First-principles data

At the HISS+SOC level, HfNb2C2 in Immm shows a cell volume V of 136.3 Å³, a number of formula units Z of 2 and a volume per atom of 13.63 Å³.

According to MACE-MPA-0 (machine-learned potential), Ba3Cu2Cd2As4 in P-3m1 has a cell volume V (Z = 1) of 296.5 Å³.

At the DFT-r2SCAN level, Cu16RuMo7O32 in P1 shows a cell volume V of 721.8 Å³ and a number of formula units Z of 1.

At the DFT-PBEsol level, Sc2Sn2O7 in Fd-3m shows a cell volume V of 1032 Å³ and a number of formula units Z of 8.

According to DFT-r2SCAN, Nb4W2Si3Ge in Amm2 has a cell volume V of 309.9 Å³, a number of formula units Z of 2 and a volume per atom of 15.50 Å³.

At the EAM (force field) level, Cu3Au-type PtNi3 shows a cell volume V of 45.80 Å³ and a number of formula units Z of 1.

At the DFT-r2SCAN level, Sr8PbY3Cu8Nb4O32 in Immm shows a cell volume V of 1388 Å³ and a number of atoms in the cell of 112.

According to DFT-r2SCAN, Mg6Ge2Si in Immm has a cell volume V of 383.4 Å³ and a number of formula units Z of 2.

According to r²SCAN+rVV10, Ba2SrCl6 in P-6 has a cell volume V of 248.9 Å³ and a number of formula units Z of 1.

According to SevenNet-0 (machine-learned potential), SrZn2Ge2 in I4/mmm has a cell volume V of 210.7 Å³, a number of atoms in the cell of 10 and a volume per atom of 21.07 Å³.

At the PET-OMAD-S (machine-learned potential) level, Mg2SSe in R-3m shows a cell volume V (hexagonal axes) of 225.2 Å³ and a number of atoms in the cell of 12.

According to SevenNet-l3i5 (machine-learned potential), SrZnO2 in R-3m has a cell volume V (hexagonal axes, 12 atoms) of 233.9 Å³.

At the r²SCAN+rVV10 level, Rb2GdScO4 in P-31m shows a cell volume V (24 atoms) of 381.8 Å³.

At the DFT-PBEsol level, MgTiRhIn in F-43m shows a cell volume V of 261.2 Å³ and a number of atoms in the cell of 16.

At the r²SCAN+U level, SrNi2F6 in I-42m shows a cell volume V (18 atoms) of 242.5 Å³.

According to OFR2, Ru2NiAl3 in P4/mmm has a cell volume V (6 atoms) of 76.50 Å³ and a volume per atom of 12.75 Å³.